First-principles data

| formula | symmetry | case | functional | remark | result | experiment |
|---|---|---|---|---|---|---|
| Ba3Pt2Sn3 | Cmcm | - | r2SCAN | - | unscreened plasma energy of free electrons 2.77 eV; least unscreened plasma energy over polarisations 1.73 eV; lowest plasmon 10.96 eV; sunlight absorbed by an opaque piece 51 %; daylight through a 10 nm film 37 %; width of hyperbolic range 0.00 eV | - |
| Kurrol's salt KPO<sub>3</sub> | - | - | r2SCAN | - | shear modulus 16.0 GPa; Young's modulus 40.5 GPa; Poisson ratio 0.27; density 2.42 g/cm³; hydrostatic bulk modulus 28.0 GPa; universal anisotropy index 1.3 | KPO3 (phase not stated): density 2.39 g/cm³ |
| Hf<sub>3</sub>PtS<sub>7</sub>Te | R3m | - | r2SCAN | - | volume 23 Å³/atom | - |
| intermetallic Pd<sub>2</sub>PtCu<sub>6</sub> | C2/m | - | r2SCAN | - | states at Fermi level with spin-orbit coupling 0.30 per eV per atom | - |
| cadmium indium vanadium fluoride (CdInVF<sub>6</sub>) | C2 | - | r2SCAN+U | - | energy above hull 68 meV/atom; density 4.17 g/cm³ | - |
| cubic Rb₂SnCl₆(111)/cubic Cs₂PtCl₆(111) interface | - | - | r2SCAN+rVV10 | - | work of separation 0.341 J/m²; shortest distance across 3.51 Å; interface dipole 0.195 eV | - |
| strontium gallium phosphide (Sr<sub>3</sub>Ga<sub>2</sub>P<sub>4</sub>) | Pnnm | - | HSE06+SOC | - | undoped carriers of each sign (600 K) 5.2e+14 per cm³; undoped carriers of each sign (900 K) 5e+16 per cm³ | - |
| amorphous Se-Te-Ge (30 at.% Te and 20 at.% Ge, balance Se) | - | - | r2SCAN+rVV10 | a learned potential made the glass | density 4.65 g/cm³ | - |
| Al5As4Sb | Imm2 | - | LDA | - | hole mass (harmonic mean over directions) 0.336 m_e | - |
| Be2GeSiN4 | Pc | - | r2SCAN | - | bulk modulus 222 GPa | - |
| calcium lead bromide (Ca<sub>2</sub>PbBr<sub>6</sub>) | C2/m | - | r2SCAN+rVV10 | - | calculated least direct gap 3.86 eV; calculated band gap with spin-orbit coupling 3.19 eV | - |
| intermetallic GdAg<sub>2</sub> | I4/mmm | - | r2SCAN | - | field gradient Vzz (Gd) 0.22 ×10²¹ V/m²; field gradient's asymmetry (Gd) 0.30; quadrupole coupling size (Gd) 6.67 MHz; highest NQR line (Gd) 3.39 MHz; field gradient Vzz (Ag) -1.56 ×10²¹ V/m²; field gradient's asymmetry (Ag) 0.17 | - |
| Pd3PtBi2 | Immm | - | r2SCAN | - | interband ε2 (3 eV) 13; interband ε2 (5 eV) 7.4 | - |
| intermetallic SrAgGa<sub>6</sub> | P4/mmm | - | HSE06 | - | formation energy -0.3 eV/atom | - |
| sodium chromium zirconium selenide (Na<sub>3</sub>Cr<sub>2</sub>ZrSe<sub>6</sub>) | C2/m | - | r2SCAN | - | nearest neighbours (Cr–Se) 2.60 Å; nearest neighbours (Zr–Se) 2.68 Å; nearest neighbours (Na–Se) 2.92 Å | - |
| intermetallic RaTl<sub>3</sub> | P6<sub>3</sub>/mmc | - | r2SCAN | - | resistivity times mean free path along worst axis 34.2 ×10⁻¹⁶ Ω m² | - |
| intermetallic YHfPt<sub>4</sub>Zn<sub>2</sub> | P-6m2 | - | r2SCAN | - | resistivity from phonons at 300 K (in the basal plane) 18.90 μΩ cm; resistivity from phonons at 300 K (along c) 26.47 μΩ cm; electron-phonon coupling constant λ 0.315; electrons' mean free path at 300 K 8.429 nm | - |
| Mo<sub>32</sub>TeS<sub>63</sub> | P3m1 | - | r2SCAN+rVV10 | - | volume 18 Å³/atom | - |
| thallium copper hafnium sulfide (TlCuHfS<sub>3</sub>) | Cmcm | - | r2SCAN | - | electrons per atom (filled shells, S 3p) 4.7; band centre from the valence band top (filled shells, S 3p) -3.43 eV | - |
| monoclinic KBiP₂S₇ | P2₁/c | - | r2SCAN+rVV10 | - | gap slope with pressure 8.9 meV/GPa; calculated gap slope with log volume -0.22 eV; calculated least direct gap slope with log volume 0.22 eV; hydrostatic bulk modulus 24.6 GPa | - |
| strontium gallium oxide (Sr<sub>3</sub>Ga<sub>4</sub>O<sub>9</sub>) | P-1 | - | r2SCAN | - | lattice thermal conductivity in its best direction at 300 K by the Boltzmann equation in r2SCAN 2.45 W/(m K) | - |
| intermetallic HfAl<sub>3</sub> | Pm-3m | at 12 GPa | MACE-MPA-0 (machine-learned potential) | - | lowest optical phonon at the zone centre (negative if imaginary) 228.7 cm⁻¹ | - |
| intermetallic Nb<sub>12</sub>ZnGa<sub>3</sub> | Pmmm | - | r2SCAN | - | absorption of a small sphere in water (400 to 700 nm) 11 μm²/μm³; absorption of a small sphere in water (700 to 1350 nm) 4.5 μm²/μm³ | - |
| intermetallic YNi<sub>4</sub>In | F-43m | - | GAM | - | formation energy -0.3 eV/atom | - |
| LaAgSe2 | Pm | - | r2SCAN+rVV10 shifted to the HSE06 gap | - | refractive index at 589 nm (at 19° from c) 3.25; refractive index at 589 nm (along b) 3.28; refractive index at 589 nm (at 33° from a) 3.47 | - |
| ScSbPo<sub>3</sub> | R3m | temperature: 300 | r2SCAN+rVV10 | - | lattice thermal conductivity in its best direction at 300 K by the Boltzmann equation in r2SCAN 2.78 W/(m K); mean lattice thermal conductivity with one isotope of each element at 300 K by the Boltzmann equation in r2SCAN 2.21 W/(m K); share of the heat-carrying phonons' scattering that is by four-phonon collisions at 300 K by the Boltzmann equation in r2SCAN 11.0 %; free path beyond which half of the heat is carried at 300 K by the Boltzmann equation in r2SCAN 21.1 nm; lattice thermal conductivity along a at 300 K by the Boltzmann equation in r2SCAN 2.78 W/(m K); lattice thermal conductivity along b at 300 K by the Boltzmann equation in r2SCAN 2.78 W/(m K) | - |
| Cu<sub>2</sub>ZnGeTe<sub>4</sub> | I-4 | Zn antisite on the Ge site, growth conditions giving the lowest defect formation energy | r2SCAN+rVV10 with HSE06 band edges | further charges may be stable | formation energy with Fermi level at valence band top (charge 0) 1.02 eV; formation energy with Fermi level at valence band top (charge -1) 1.08 eV; formation energy with Fermi level at valence band top (charge -2) 1.34 eV | - |
| barium holmium indium sulfide (Ba<sub>2</sub>HoInS<sub>5</sub>) | Cmc2<sub>1</sub> | - | r2SCAN+rVV10 | - | volume 26 Å³/atom | - |
| zinc telluride (ZnTe) | P6<sub>4</sub>22 | - | HSE12 | - | calculated band gap 1.6 eV | ZnTe (phase not stated): band gap 2.26 eV (300 K, direct; zincblende and wurtzite not distinguished) |
| CsInS2 | C2/c | on the lattice of CsGaS2 | PBEsol | - | lowest optical phonon at the zone centre (negative if imaginary) 41.12 cm⁻¹; mean electronic relative permittivity 4.386; long-wavelength refractive index (mean over directions) 2.094 | - |
| intermetallic Co<sub>3</sub>Ga<sub>2</sub> | P4/mmm | - | PET-OMat-S (machine-learned potential) | without LO-TO splitting | highest zone-center phonon frequency 247 cm-1 | - |
| LaPS<sub>4</sub> | I4<sub>1</sub>/acd | at T = 600 K | r2SCAN+rVV10 | - | cubic forces at classical thermal displacements percent of harmonic 23; four phonon percent of heat carrying phonons scattering 12; tunnelling percent of conductivity 21 | - |